DFT results

formula	symmetry	functional	bulk modulus B [GPa]
intermetallic Sc3NiPd2Sn3	P-62m	r2SCAN	115
As1 La1 O1 Zn1	R-3m	r2SCAN	90